## ZnCo2O3 (space group Cc, no. 9)
a test of r2SCAN's magnetic order (no splitting calculated) results
average altermagnetic spin splitting (HSE06): 0.000 eV

## CaMnF4 (space group I4/mcm, no. 140)
a study of an altermagnet's splitting in HSE06 (with r2SCAN+U's k-mesh correction) results
average altermagnetic spin splitting (HSE06): 0.034 eV

## Co2O(PO4) (space group P4122, no. 91)
a study of an altermagnet's splitting in HSE06 (with r2SCAN's k-mesh correction) results
remark: from a coarse k-mesh
average altermagnetic spin splitting (HSE06): 0.087 eV

## CsMnF4 (space group P4/n)
a test of r2SCAN+rVV10's magnetic order (no splitting calculated) results
average altermagnetic spin splitting (HSE06): 0.000 eV